Simulation summary

TiCo₂Al₃ in #123 was studied in MS-B86bl, where its electronic DOS in a window of about ±0.4 eV centered on the Fermi energy equals 0.538 states/eV per atom.

Within OFR2, Hf₂Ni₄ZnGa in #149 is found to have an electronic DOS in a window of about ±0.4 eV centered on the Fermi energy of 0.583 states/eV per atom.

Within GGA-PBEsol, Ni substituting for Si (site 8 of 8) in Hf3W2Ti3Si8 in Pm (1 in 16) (remark: doubtful: the cell may not be fully relaxed) is found to have an electronic DOS in a window of about ±0.4 eV centered on the Fermi energy of 0.504 states/eV per atom.

Within r²SCAN, CoPd₇ in #225 is found to have an electronic DOS in a window of about ±0.4 eV centered on the Fermi energy of 0.944 states/eV per atom, a DOS spin polarization near EF of -44.43 % and a maximum atom-resolved spin moment of 2.398 Bohr magnetons.

Ag₃Co₄Si₄ in #217 was studied in MS2, where its electronic DOS in a window of about ±0.4 eV centered on the Fermi energy equals 0.449 states/eV per atom.

CaY2Cu2Al7 in R-3m was studied in TM, where its electronic DOS in a window of about ±0.4 eV centered on the Fermi energy equals 0.395 states/eV per atom.

Pt₃Pd₂In in #70 was studied in GGA-PBEsol, where its electronic DOS in a window of about ±0.4 eV centered on the Fermi energy equals 0.832 states/eV per atom.

Within r2SCAN+SOC, neutral Pt on the Au site (site 1 of 2) in YPtAu₂ in #119 (calculated in a cell of 36 atoms) is found to have an electronic DOS in a window of about ±0.4 eV centered on the Fermi energy of 0.315 states/eV per atom.